Simulation summary

Within r2SCAN, RhCu2 (No. 164) is found to have a plasma frequency of 6.27 eV, a root-mean-square Fermi velocity of 6.04 ×10⁵ m/s, a figure of merit ρ0λ of 8.75 ×10⁻¹⁶ Ω m², a lowest plasma frequency ωp of 5.30 eV, a plasma frequency along the direction where it is highest of 6.70 eV and a ρλ product along the best axis of 7.73 ×10⁻¹⁶ Ω m².